DFT results

According to r2SCAN+rVV10, SnSrCl₄ in Pmc2₁, No. 26 has a unit cell volume of 305.2 Å³ and a number of atoms in the cell of 12. At the MACE-MPA-0 (machine-learned potential) level, TiMoN2 in P3m1 shows a unit cell volume of 79.22 Å³, a number of formula units Z of 2 and a volume per atom of 9.902 Å³. According to MS2, InAlSb2 in P3m1 has a unit-cell volume of 126.7 Å³ and a number of atoms in the cell of 4. According to optPBE-vdW, NbHfZr₂Se₈ in C2/m, No. 12 has a unit-cell volume (Z = 2) of 611.3 Å³. According to MACE-MPA-0 (machine-learned potential), Al₃AgLi₂O₆ in C2/m, No. 12 has a volume of the unit cell (Z = 2) of 228.5 Å³. At the PET-MAD-S 1.6 (machine-learned potential) level, InZn₂AgS₄ in I-42m, No. 121 shows a unit cell volume of 350.9 Å³, a number of atoms in the cell of 16 and a volume per atom of 21.93 Å³. At the r2SCAN+U level, Co3Sn(PO4)4 in Pm shows a unit cell volume of 275.5 Å³ and a number of formula units Z of 1. At the r2SCAN level, Sr2ZnCd3Al2Si2 in C2 shows a unit-cell volume of 446.5 Å³, a number of formula units Z of 2 and a volume per atom of 22.32 Å³. At the MACE-MPA-0 (machine-learned potential) level, NiPtCo₂ in P4/mmm, No. 123 shows a volume of the unit cell (Z = 1) of 49.26 Å³. At the r2SCAN level, NpRh3 in Pm-3m shows a conventional cell volume (Z = 1) of 64.96 Å³. According to SevenNet-l3i5 (machine-learned potential), InPtLi₂ in F-43m, No. 216 has a conventional cell volume (16 atoms) of 261.3 Å³. According to PBEsol, CoCd₂MgO₄ in P3m1, No. 156 (remark: not the ground state) has a cell volume V of 109.8 Å³ and a number of formula units Z of 1.